First-principles data

PBEsol gives PbHgSSe (space group R3m) a conventional cell volume (hexagonal axes) of 374.8 Å³, a number of atoms in the cell of 12 and a volume per atom of 31.24 Å³.

r2SCAN predicts that YPd2Ge (space group Pnma) has a conventional cell volume (16 atoms) of 291.5 Å³.

PET-OMAD-S (machine-learned potential) gives Ti3GaAl2 (space group Cmmm) a conventional cell volume of 186.2 Å³ and a number of atoms in the cell of 12.

SevenNet-0 (machine-learned potential) predicts that Sc2GaAlO6 (space group Cm) has a conventional cell volume of 228.4 Å³, a number of formula units Z of 2 and a volume per atom of 11.42 Å³.

r2SCAN predicts that Zr4C5 (space group I4/m) has a conventional cell volume (18 atoms) of 260.2 Å³.

r2SCAN gives La8CuGa2 (space group C2/m) a conventional cell volume of 666.6 Å³ and a number of atoms in the cell of 22.

r2SCAN+rVV10 predicts that BaLa2O2F4 (space group I4/mmm) has a conventional cell volume of 305.5 Å³, a number of atoms in the cell of 18 and a volume per atom of 16.97 Å³.

r2SCAN+rVV10 predicts that Hf2TaNbN4 (space group P3m1) has a conventional cell volume of 88.55 Å³, a number of atoms in the cell of 8 and a volume per atom of 11.07 Å³.

SevenNet-0 (machine-learned potential) gives Pd4NiAgSn2 (space group Pmmm) a conventional cell volume of 131.1 Å³ and a number of formula units Z of 1.

r2SCAN predicts that TaSbO5 (space group P4/nmm) has a conventional cell volume of 195.6 Å³ and a number of atoms in the cell of 14.

PBE+U gives Ag2FeNiO4 (space group C2/c) a conventional cell volume of 369.0 Å³, a number of atoms in the cell of 32 and a volume per atom of 11.53 Å³.

r2SCAN+rVV10 gives ZrTi4MoO13 (space group C2/m) a conventional cell volume of 909.7 Å³, a number of formula units Z of 4 and a volume per atom of 11.97 Å³.